DFT results

Calculations on the (101) facet of LiYbO2 (lithium ytterbium oxide) in I4_1/amd (Li2O2 termination above Yb2O) with r²SCAN yield a moment within spheres of topmost atoms (Yb) of 0.90 μB.